phonons at Γ and the response to a field (r2SCAN+U+rVV10) predicts that ilmenite-type TiSnO3 [#148] has a total (electronic + ionic) dielectric constant passed to AMSET of 21.2 and an effective polar-mode energy Epo of 73 meV. phonons at Γ and the response to a field (r2SCAN+rVV10) predicts that ordered GaSb0.5P0.5 [#122] has a total (electronic + ionic) dielectric constant passed to AMSET of 13.8 and an effective polar-mode energy Epo of 39 meV. phonons at Γ and the response to a field (r2SCAN+rVV10) gives HfSe2 [P-3m1] a total (electronic + ionic) dielectric constant passed to AMSET of 31.3 and an effective polar-mode energy Epo of 26 meV. phonons at Γ and the response to a field (r2SCAN+rVV10) predicts that CsInSb4 [Pnma] (temperature: 600, bands: hse06, carriers: electrons, doping: 19) has a total (electronic + ionic) dielectric constant passed to AMSET of 11.9 and an effective polar-mode energy Epo of 11 meV. phonons at Γ and the response to a field (r2SCAN+rVV10) predicts that BaCu2SiTe4 [P3121] (temperature: 600, bands: hse06, carriers: electrons, doping: 19) has a total (electronic + ionic) dielectric constant passed to AMSET of 11.8 and an effective polar-mode energy Epo of 16 meV.